DFT results

## BaAs [C2/m]
PET-OMAD-S (machine-learned potential) results
shear modulus (VRH average): 17.75 GPa
Young's modulus (Voigt–Reuss–Hill average): 45.12 GPa
polycrystalline Poisson's ratio ν (Hill average): 0.271
polycrystalline P-wave velocity: 3.213 km s⁻¹
polycrystalline transverse sound velocity: 1.801 km s⁻¹
Debye characteristic temperature from elastic data: 187.6 K

## AgSc₂F₈ [C2/m]
PET-MAD-S 1.6 (machine-learned potential) results
shear modulus (VRH average): 37.05 GPa
Young's modulus (Voigt–Reuss–Hill average): 95.78 GPa
polycrystalline Poisson's ratio ν (Hill average): 0.293
polycrystalline P-wave velocity: 5.508 km s⁻¹
polycrystalline transverse sound velocity: 2.982 km s⁻¹
Debye characteristic temperature from elastic data: 424.9 K

## BiGaCd₂O₆ [R3]
MACE-MPA-0 (machine-learned potential) results
shear modulus (VRH average): 50.00 GPa
Young's modulus (Voigt–Reuss–Hill average): 133.7 GPa
elastic constant C11: 243.7 GPa
elastic constant C12: 129.6 GPa
elastic constant C13: 91.54 GPa
elastic constant C33: 161.6 GPa

## Au₂Ba [Cmmm]
PET-OMat-S (machine-learned potential) results
shear modulus (VRH average): 15.38 GPa
Young's modulus (Voigt–Reuss–Hill average): 41.32 GPa
polycrystalline Poisson's ratio ν (Hill average): 0.343
polycrystalline P-wave velocity: 2.538 km s⁻¹
polycrystalline transverse sound velocity: 1.240 km s⁻¹
Debye characteristic temperature from elastic data: 134.3 K

## PbAlBa₆Sb [P6̄]
PET-OMat-S (machine-learned potential) results
shear modulus (VRH average): 10.58 GPa
Young's modulus (Voigt–Reuss–Hill average): 27.08 GPa
elastic constant C11: 34.62 GPa
elastic constant C12: 18.51 GPa
elastic constant C13: 12.03 GPa
elastic constant C33: 31.46 GPa

## Cu₁₀Pt₂PdCo [Pm]
EAM (force field) results
shear modulus (VRH average): 39.45 GPa
Young's modulus (Voigt–Reuss–Hill average): 107.8 GPa
maximum zone-centre phonon frequency ω_max of the modelled cell: 269.9 cm⁻¹
energy of mixing ΔE_mix (reference states: CoPtCu₅ and PdPtCu₅, both in space group R3m): -0.835 meV/atom
polycrystalline Poisson's ratio ν (Hill average): 0.367
polycrystalline P-wave velocity: 4.049 km s⁻¹

## YIn2AlN4 [I-4]
PET-OMAD-S (machine-learned potential) results
shear modulus (VRH average): 43.93 GPa
Young's modulus (Voigt–Reuss–Hill average): 119.3 GPa
elastic constant C11: 177.2 GPa
elastic constant C12: 118.8 GPa
elastic constant C13: 121.7 GPa
elastic constant C33: 176.2 GPa

## AlGaB₂N₄ [R3m]
PET-MAD-S 1.6 (machine-learned potential) results
shear modulus (VRH average): 144.0 GPa
Young's modulus (Voigt–Reuss–Hill average): 365.1 GPa
elastic constant C11: 425.8 GPa
elastic constant C12: 192.5 GPa
elastic constant C13: 109.2 GPa
elastic constant C33: 705.8 GPa

## GaFe₄Ti₃ [P4/mmm]
PBEsol results
shear modulus (VRH average): 102.3 GPa
Young's modulus (Voigt–Reuss–Hill average): 264.0 GPa
elastic constant C11: 385.0 GPa
elastic constant C12: 125.3 GPa
elastic constant C13: 119.8 GPa
elastic constant C33: 390.5 GPa

## VFeAs₂O₈F₂ [P1̄]
PET-OMat-S (machine-learned potential) results
shear modulus (VRH average): 39.09 GPa
Young's modulus (Voigt–Reuss–Hill average): 93.36 GPa
polycrystalline Poisson's ratio ν (Hill average): 0.194
polycrystalline P-wave velocity: 5.208 km s⁻¹
polycrystalline transverse sound velocity: 3.208 km s⁻¹
Debye characteristic temperature from elastic data: 445.9 K

## Cu4ZnAl [C2/m]
PET-OMAD-S (machine-learned potential) results
shear modulus (VRH average): 50.03 GPa
Young's modulus (Voigt–Reuss–Hill average): 133.1 GPa
polycrystalline Poisson's ratio ν (Hill average): 0.331
polycrystalline P-wave velocity: 4.998 km s⁻¹
polycrystalline transverse sound velocity: 2.514 km s⁻¹
Debye characteristic temperature from elastic data: 365.4 K

## PtZrSi [P6̄2m]
PET-MAD-S 1.6+D3(BJ) (machine-learned potential) results
shear modulus (VRH average): 81.81 GPa
Young's modulus (Voigt–Reuss–Hill average): 212.3 GPa
elastic constant C11: 284.4 GPa
elastic constant C12: 119.4 GPa
elastic constant C13: 127.8 GPa
elastic constant C33: 257.4 GPa

## InSb3Se3Te3 [Pm]
rVV10 results
shear modulus (VRH average): 15.72 GPa
Young's modulus (Voigt–Reuss–Hill average): 40.96 GPa
polycrystalline Poisson's ratio ν (Hill average): 0.303

## B₄PBiSb₂ [R3m]
PET-OMAD-S (machine-learned potential) results
shear modulus (VRH average): 67.05 GPa
Young's modulus (Voigt–Reuss–Hill average): 165.3 GPa
elastic constant C11: 202.9 GPa
elastic constant C12: 60.79 GPa
elastic constant C13: 42.60 GPa
elastic constant C33: 229.0 GPa

## CuWTi [P4/nmm]
EAM (force field) results
shear modulus (VRH average): 72.05 GPa
Young's modulus (Voigt–Reuss–Hill average): 185.6 GPa
elastic constant C11: 225.0 GPa
elastic constant C12: 111.8 GPa
elastic constant C13: 114.5 GPa
elastic constant C33: 186.8 GPa

## SnZnAg [F4̄3m]
PET-OMAD-S (machine-learned potential) results
shear modulus (VRH average): 10.78 GPa
Young's modulus (Voigt–Reuss–Hill average): 30.81 GPa
elastic constant C11: 79.45 GPa
elastic constant C12: 68.47 GPa
elastic constant C44: 16.89 GPa
polycrystalline Poisson's ratio ν (Hill average): 0.429

## CuSrO₂ [Cmmm]
MACE-MPA-0 (machine-learned potential) results
shear modulus (VRH average): 37.07 GPa
Young's modulus (Voigt–Reuss–Hill average): 96.90 GPa
polycrystalline Poisson's ratio ν (Hill average): 0.307
polycrystalline P-wave velocity: 5.061 km s⁻¹
polycrystalline transverse sound velocity: 2.671 km s⁻¹
Debye characteristic temperature from elastic data: 363.4 K

## CdHfF6 [P3]
SevenNet-l3i5 (machine-learned potential) results
shear modulus (VRH average): 5.25 GPa
Young's modulus (Voigt–Reuss–Hill average): 13.98 GPa
maximum zone-centre phonon frequency ω_max of the modelled cell: 650.4 cm⁻¹
energy relative to the R3̄ ordering: 79.88 meV/atom
polycrystalline Poisson's ratio ν (Hill average): 0.332

## W₃V₂C₅ [Amm2]
MACE-MPA-0 (machine-learned potential) results
shear modulus (VRH average): 199.4 GPa
Young's modulus (Voigt–Reuss–Hill average): 514.4 GPa
polycrystalline Poisson's ratio ν (Hill average): 0.290
polycrystalline P-wave velocity: 7.520 km s⁻¹
polycrystalline transverse sound velocity: 4.091 km s⁻¹
Debye characteristic temperature from elastic data: 631.8 K

## In2S2Se [I41md]
PET-MAD-S 1.6 (machine-learned potential) results
shear modulus (VRH average): 11.70 GPa
Young's modulus (Voigt–Reuss–Hill average): 29.26 GPa
elastic constant C11: 43.72 GPa
elastic constant C12: 8.76 GPa
elastic constant C13: 9.44 GPa
elastic constant C33: 34.01 GPa

## VTaMgO₂F₈ [Cm]
PET-OMat-S+D3(BJ) (machine-learned potential) results
shear modulus (VRH average): 12.38 GPa
Young's modulus (Voigt–Reuss–Hill average): 32.18 GPa
polycrystalline Poisson's ratio ν (Hill average): 0.300

## IrCu2 [P-3m1]
PET-MAD-S 1.6 (machine-learned potential) results
shear modulus (VRH average): 86.29 GPa
Young's modulus (Voigt–Reuss–Hill average): 223.9 GPa
elastic constant C11: 358.0 GPa
elastic constant C12: 134.1 GPa
elastic constant C13: 105.8 GPa
elastic constant C33: 269.9 GPa

## Ru₄Zr₂HfGe₂Si₂ [Immm]
PET-OMat-S (machine-learned potential) results
shear modulus (VRH average): 64.33 GPa
Young's modulus (Voigt–Reuss–Hill average): 172.5 GPa
polycrystalline Poisson's ratio ν (Hill average): 0.341
polycrystalline P-wave velocity: 5.435 km s⁻¹
polycrystalline transverse sound velocity: 2.672 km s⁻¹
Debye characteristic temperature from elastic data: 353.1 K

## Ga₆FeY₂ [Fm3̄m]
MACE-MPA-0 (machine-learned potential) results
shear modulus (VRH average): 40.05 GPa
Young's modulus (Voigt–Reuss–Hill average): 102.5 GPa
elastic constant C11: 166.1 GPa
elastic constant C12: 33.54 GPa
elastic constant C44: 28.23 GPa
polycrystalline Poisson's ratio ν (Hill average): 0.280